CrSeS (C2/m) was studied in r2SCAN+rVV10, where its volume of the unit cell equals 228.5 Å³ and its number of formula units Z equals 4. Within PET-OMat-S (machine-learned potential), TiPt₅P (P4/mmm) is found to have a volume of the unit cell (Z = 1) of 108.2 Å³ and a volume per atom of 15.46 Å³. RhAuCu₄ (Pmmm) was studied in PET-OMAD-S (machine-learned potential), where its volume of the unit cell equals 76.28 Å³ and its number of atoms in the cell equals 6. Cd₄HgSe₅ (P6₃mc) was studied in MACE-MPA-0+D3(BJ) (machine-learned potential), where its volume of the unit cell (20 atoms) equals 582.3 Å³ and its volume per atom equals 29.12 Å³. Within rVV10, Na₂PdCl₆ (R-3) is found to have a volume of the unit cell (hexagonal axes, 27 atoms) of 623.2 Å³. Ta₂O₅ (Pbam) was studied in MACE-MPA-0 (machine-learned potential) (remark: doubtful: it relaxed to a cell whose proportions differ from the given one's by over 8%), where its volume of the unit cell (Z = 2) equals 243.2 Å³. Within MACE-MPA-0 (machine-learned potential), CeZnCd (P-62m) is found to have a volume of the unit cell of 212.0 Å³ and a number of formula units Z of 3. Within PET-OMat-S (machine-learned potential), SrNi₂As₂ (I4/mmm) is found to have a volume of the unit cell (Z = 2) of 179.4 Å³. Mo₂O₅ (P4/n) was studied in r2SCAN+U, where its volume of the unit cell equals 191.2 Å³ and its number of atoms in the cell equals 14. NaCu₃HfSnO₆ (C2) was studied in r²SCAN, where its volume of the unit cell equals 322.6 Å³, its number of atoms in the cell equals 24 and its volume per atom equals 13.44 Å³. Within GFN1-xTB (tight binding), Si2SnGe (P-4m2) is found to have a volume of the unit cell of 99.77 Å³ and a number of formula units Z of 1. Within vdW-DF2, LiCuZn₂ (Immm) is found to have a volume of the unit cell of 118.8 Å³ and a number of formula units Z of 2. CuAl₂ (P-3m1) was studied in EAM (force field) (remark: doubtful: it relaxed to a cell whose proportions differ from the given one's by over 8%), where its volume of the unit cell equals 45.46 Å³, its number of atoms in the cell equals 3 and its volume per atom equals 15.15 Å³. Mn₂Co₄SiGe (P4/mmm) was studied in GGA-PBEsol, where its volume of the unit cell equals 88.12 Å³ and its number of formula units Z equals 1. CsSbS2 (P21/c) was studied in vdW-DF-cx, where its volume of the unit cell (Z = 4) equals 504.0 Å³ and its volume per atom equals 31.50 Å³. Within BEEF-vdW, CSi₇ (R3m) is found to have a volume of the unit cell (hexagonal axes) of 429.4 Å³ and a number of formula units Z of 3.